Calculated properties

the study of a defect (r²SCAN, against HSE06's band edges, with one trapped carrier's self-interaction removed) predicts that Li at the Zn position in wurtzite ZnO has a dopant formation energy at mid-gap of 0.76 eV.